Computed values

RhSnIrO6 (P42nm) | r²SCAN | modulus of elasticity in shear 101 GPa | Young's modulus 266 GPa | Poisson ratio (ν) 0.32 | ρ 8.47 g/cc | bulk modulus of elasticity 239 GPa | A^U 2.4
Zr₃Al₂ (P4₂/mnm, No. 136) | r²SCAN | modulus of elasticity in shear 68.7 GPa | Young's modulus 171 GPa | Poisson ratio (ν) 0.24 | ρ 5.32 g/cc | bulk modulus of elasticity 111 GPa | A^U 0.28; vs expt.: density 5.34 g/cm³ (X-ray density)
Ba₃Ag₂Al₄ (C2/m, No. 12) | r²SCAN | modulus of elasticity in shear 16.5 GPa | Young's modulus 43.0 GPa | Poisson ratio (ν) 0.30 | ρ 4.52 g/cc | bulk modulus of elasticity 35.9 GPa | A^U 2.7
La₂Ni₉Ga (Cmmm, No. 65) | r²SCAN | modulus of elasticity in shear 58.8 GPa | Young's modulus 155 GPa | Poisson ratio (ν) 0.32 | ρ 8.49 g/cc | bulk modulus of elasticity 142 GPa | A^U 0.23